Calculated properties

crystal  space group  functional  result
Be3 Cd1 Se4  R3m, rhombohedral  DFT-r2SCAN  unit-cell volume (hexagonal axes) 474.7 Å³; number of atoms in the cell 24
Ru5 Sc4 Y1  P4/mmm, tetragonal  DFT-r2SCAN  cell volume 169.1 Å³; number of atoms in the cell 10
ordered Sn0.25Si0.375Ge0.375  Cm, monoclinic  PET-OMat-S (machine-learned potential)  volume of the conventional unit cell (16 atoms) 401.1 Å³
Ca6 N2 Te3  R-3c, rhombohedral  r2SCAN+rVV10  unit cell volume (hexagonal axes) 1622 Å³; number of formula units Z 6
F1 O2 Ta1  P4/mbm, tetragonal  DFT-r2SCAN  conventional cell volume (80 atoms) 1199 Å³; volume per atom 14.99 Å³
Ca3RuO5  P21  DFT-r2SCAN  cell volume 242.1 Å³; number of atoms in the cell 18
Pb1 Sc4 Te3  Pm-3m, cubic  DFT-r2SCAN  unit cell volume 206.4 Å³; number of atoms in the cell 8
Ca1 Pt1 Sr1 Zn1  F-43m, cubic  DFT-r2SCAN  cell volume 386.9 Å³; number of formula units Z 4; volume per atom 24.18 Å³